First-principles data

[r2SCAN+rVV10] Te₂SO₇ (Pmn2₁): nonpolar reference energy per atom above the polar state = 155 meV atom⁻¹